Calculated properties

3C-SiC (F-43m), [110]–[001] shear strain: +2.25%; GGA-PBEsol; lowest zone-center optical phonon frequency (negative if imaginary): 773.8 cm^-1; average electronic part of the relative permittivity: 7.077; n_∞ (orientational average): 2.660 [experiment: unstrained SiC (3C, F-43m): electronic permittivity = 6.52 (index squared extrapolated to zero photon energy, refractive index extrapolation); unstrained SiC (β, F-43m): refractive index = 2.647 (at 589 nm)]
ordered HgS0.5Se0.25Te0.25 (I-42m); LDA; lowest zone-center optical phonon frequency (negative if imaginary): 19.58 cm^-1
ordered Ge0.8Si0.2 (R3m); MACE-MPA-0 (machine-learned potential); lowest zone-center optical phonon frequency (negative if imaginary): 50.07 cm^-1
Sn2LiI5 (C2); r²SCAN; lowest zone-center optical phonon frequency (negative if imaginary): 29.55 cm^-1
Ni3VSe4 (P-43m); PET-OMat-S (machine-learned potential); lowest zone-center optical phonon frequency (negative if imaginary): 80.62 cm^-1
SnPd5Se2 (I4/mmm), +3% biaxial strain parallel to (001); rVV10; lowest zone-center optical phonon frequency (negative if imaginary): 63.09 cm^-1
AgLa2Mg (Fm-3m); PET-OMat-S (machine-learned potential); lowest zone-center optical phonon frequency (negative if imaginary): 61.15 cm^-1
La3AuGa2 (P4/mmm), -2.25% biaxial strain in the (001) plane; r²SCAN; lowest zone-center optical phonon frequency (negative if imaginary): 48.00 cm^-1
1T-TaSe2; rev-vdW-DF2; lowest zone-center optical phonon frequency (negative if imaginary): 150.0 cm^-1
Ga2CoNb (P4/mmm), in the VCoGa2 lattice; GGA-PBEsol; lowest zone-center optical phonon frequency (negative if imaginary): 148.6 cm^-1
TlNi2Fe2 (R-3m); SevenNet-0 (machine-learned potential); lowest zone-center optical phonon frequency (negative if imaginary): 106.6 cm^-1
SnHf3 (Pm-3n), in the Nb3Sn lattice; GGA-PBEsol; lowest zone-center optical phonon frequency (negative if imaginary): 94.29 cm^-1